{"formula": "KCr5S8", "sg": "No. 12", "case": "at T = 600 K", "xc": "DFT-r2SCAN", "intragrain lattice thermal conductivity along a for a grain size of 100 nm [W/(m·K)]": 1.1, "κL along b in a single 100 nm grain [W/(m·K)]": 3.2, "lattice thermal conductivity along the c axis within a single 100 nm grain [W/(m·K)]": 0.93}
{"formula": "Sr2FeSbO6", "sg": "No. 14", "case": "at T = 600 K", "xc": "r²SCAN+U", "intragrain lattice thermal conductivity along a for a grain size of 100 nm [W/(m·K)]": 1.8, "κL along b in a single 100 nm grain [W/(m·K)]": 1.8, "lattice thermal conductivity along the c axis within a single 100 nm grain [W/(m·K)]": 1.7}